Ga₅PAs₃Sb (R3m, #160) by DFT-PBEsol -> unit-cell volume (hexagonal axes, 30 atoms) 698.2 Å³
Sn3Pb (Pm-3m) by PET-OMAD-S (machine-learned potential) -> unit-cell volume (Z = 1) 109.3 Å³
W₂IrRh₃Al₂ (Amm2, #38) by DFT-r2SCAN -> unit-cell volume 223.1 Å³, number of formula units Z 2
TiNb2Mo3Ga2 (C2) by DFT-r2SCAN -> unit-cell volume (Z = 2) 254.1 Å³
K₂SnTe₃ (Cmce, #64) by r2SCAN+rVV10 -> unit-cell volume 1715 Å³, number of formula units Z 8
δ-CsPbI3 (Pnma) by HSE06+D3 -> unit-cell volume (Z = 4) 854.0 Å³
Sc₈Pt₂₄B (Pm3̄m, #221) by DFT-r2SCAN -> unit-cell volume (33 atoms) 513.8 Å³
TiMoAs₂ (Pmc2₁, #26) by DFT-r2SCAN -> unit-cell volume (8 atoms) 133.9 Å³
Pt2Au3 (I4/mmm) by MACE-MPA-0 (machine-learned potential) -> unit-cell volume 170.2 Å³, number of formula units Z 2
InGa3As4 (Amm2) by PET-OMAD-S+D3(BJ) (machine-learned potential) -> unit-cell volume 373.3 Å³, number of formula units Z 2, volume per atom 23.33 Å³
Cs₂CuMnCl₆ (C2/m, #12) by DFT-r2SCAN -> unit-cell volume 561.0 Å³, number of formula units Z 2
ordered Hf₀.₅Zr₀.₅Se₂ (Pc, #7) by PET-OMAD-S (machine-learned potential) -> unit-cell volume (12 atoms) 267.5 Å³
Pb₃UO₆ (Pnma, #62) by DFT-r2SCAN -> unit-cell volume (80 atoms) 1410 Å³
Hf3Ni4Ge2Si2 (Immm) by DFT-r2SCAN -> unit-cell volume (22 atoms) 312.8 Å³
Hg3ZnSe2Te2 (R3m) by rVV10 -> unit-cell volume (hexagonal axes) 778.5 Å³, number of formula units Z 3
VW₃CN₃ (P3m1, #156) by vdW-DF2 -> unit-cell volume (8 atoms) 85.59 Å³
ZrPS (P4/nmm) by DFT-PBEsol -> unit-cell volume 98.34 Å³, number of formula units Z 2, volume per atom 16.39 Å³
SnSi3O8 (P3) by DFT-PBEsol -> unit-cell volume (12 atoms) 211.4 Å³
GdCoSi₃ (I4mm, #107) by DFT-r2SCAN -> unit-cell volume 156.2 Å³, number of formula units Z 2
SrCrAs₂ (P2₁/m, #11) by DFT-PBE -> unit-cell volume 179.6 Å³, number of formula units Z 2
NaLiSb₂O₆ (R3, #146) by DFT-r2SCAN -> unit-cell volume (hexagonal axes) 328.8 Å³, number of atoms in the cell 30
ThSe (Fm3̄m, #225) by DFT-PBEsol -> unit-cell volume (Z = 4) 202.5 Å³
Y₂Ir₄AlSn₃ (P4̄m2, #115) by DFT-r2SCAN -> unit-cell volume 202.3 Å³, number of formula units Z 1
MgO (P4₂/mnm, #136) by r2SCAN+D3(BJ) -> unit-cell volume (8 atoms) 97.56 Å³, volume per atom 12.19 Å³